First-principles data

When C12H28O4P2S4 in P-1 is calculated with r2SCAN+SOC, the VB spin splitting is 0.00 meV, the coefficient α of the SOC-induced valence-band spin splitting is 0.00 eV Å, the magnitude of the conduction-band spin splitting is 0.00 meV and the conduction-band spin-splitting coefficient α is 0.00 eV Å.
When Y2Pt4ZnAl3 in P-4m2 is calculated with r2SCAN meta-GGA, the incompressibility is 140 GPa.
We ran r2SCAN meta-GGA on Fe2MnRu in I4/mmm and found that its incompressibility is 156 GPa.
When Rh(001) on Zr-ended CaZrO3(010) (orthorhombic perovskite structure) is calculated with r2SCAN+rVV10 with HSE06 band edges, the n-type Schottky barrier is 2.74 eV.
We ran r2SCAN+rVV10 on the 121Sb Mössbauer spectrum of Ag2SbBr6 in Pnnm and found that its Sb IS vs. InSb is -7.11 mm/s, its antimony nuclear quadrupole coupling e²Qq is 0.82 mm/s, its electric field gradient (EFG) Vzz at antimony nuclei is -1.87 ×10²¹ V/m² and its asymmetry parameter η of the Sb EFG tensor is 0.44.
We ran r2SCAN meta-GGA on a random mixed crystal of Ti0.5Ru0.5 in P6_3/mmc (remark: The cell didn't keep the structure that is given, since the atoms of one kind of site moved 0.44 Å together, its atoms lie 0.43 Å (rms) from their sites and it was strained by 11%, so its values are those of a distorted form) and found that its ΔE_mix is -373.6 meV atom⁻¹, its Ω (regular solution model) is -1.495 eV per shared site, its mass density is 8.38 g/cm3 and its relative volume of mixing ΔV_mix/V_Vegard is -1.8 %.
We ran GGA-PBEsol on a Mg2SrZn2(100) slab in I4/mmm (13.3 Å thick layer) and found that its surface formation energy is 0.81 J/m^2.
We ran r2SCAN with HSE06 band edges on N_S in Ag3RbS2 in C2/m (4i Wyckoff site with reduced coordinates (0.48, 0, 0.77)) and found that its ZPL (h⁺ capture at q = -1) is 0.97 eV, its E_rel (h⁺ capture at q = -1) is 0.51 eV, its average vibrational quantum for hole capture by a center of charge -1 is 15 meV, its Huang–Rhys factor (lower bound) for hole capture in the -1 charge state is 33.6, its classical NMP hole-capture barrier (initial charge state -1) is 0.10 eV and its photoluminescence peak energy for radiative recombination of a valence-band hole with the defect in charge state -1 is 0.46 eV.